Computed values

Within r2SCAN, rhabdophane-type NdPO4 (remark: signs depend on the cell's orientation) is found to have an ionic contribution to the clamped EO tensor element r41 of 0.06 pm/V.
Within r2SCAN, Cu3NbTeSe3 (R3m) (remark: signs depend on the cell's orientation) is found to have an ionic contribution to the clamped EO tensor element r33 of 0.08 pm/V, an ionic contribution to the clamped EO tensor element r13 of -0.08 pm/V, an ionic contribution to the clamped EO tensor element r51 of -0.30 pm/V and an ionic contribution to the clamped EO tensor element r22 of -0.07 pm/V.
V2InYO8 (I-4m2, tetragonal) was studied in r2SCAN (remark: signs depend on the cell's orientation), where its ionic contribution to the clamped EO tensor element r13 equals 1.25 pm/V and its ionic contribution to the clamped EO tensor element r51 equals -0.30 pm/V.
Pb3Na6P4S16 (R3m, rhombohedral) was studied in r2SCAN (remark: signs depend on the cell's orientation), where its ionic contribution to the clamped EO tensor element r33 equals 6.98 pm/V, its ionic contribution to the clamped EO tensor element r22 equals 3.46 pm/V, its ionic contribution to the clamped EO tensor element r13 equals 3.19 pm/V and its ionic contribution to the clamped EO tensor element r51 equals 1.95 pm/V.
Within r2SCAN and r2SCAN+rVV10, AlAgGeSe4 (I-4, tetragonal) (remark: signs depend on the cell's orientation) is found to have an ionic contribution to the clamped EO tensor element r41 of -1.47 pm/V, an ionic contribution to the clamped EO tensor element r63 of -0.71 pm/V, an ionic contribution to the clamped EO tensor element r51 of 0.46 pm/V and an ionic contribution to the clamped EO tensor element r13 of 0.16 pm/V.
Within r2SCAN, AlCsF4 (P-62m, hexagonal) (remark: signs depend on the cell's orientation) is found to have an ionic contribution to the clamped EO tensor element r11 of -1.25 pm/V.
hexagonal K2SiF6 was studied in r2SCAN (remark: signs depend on the cell's orientation), where its ionic contribution to the clamped EO tensor element r13 equals -0.24 pm/V, its ionic contribution to the clamped EO tensor element r51 equals -0.16 pm/V and its ionic contribution to the clamped EO tensor element r33 equals -0.21 pm/V.
Within r2SCAN, Cr4BiAgO14 (I4, tetragonal) (remark: signs depend on the cell's orientation) is found to have an ionic contribution to the clamped EO tensor element r51 of 2.82 pm/V, an ionic contribution to the clamped EO tensor element r41 of -1.91 pm/V, an ionic contribution to the clamped EO tensor element r33 of -3.17 pm/V and an ionic contribution to the clamped EO tensor element r13 of -1.19 pm/V.